DFT results

quadruple perovskite YCu3Fe4O12 (space group Im-3) by r2SCAN+U -> calculated least direct gap 0.97 eV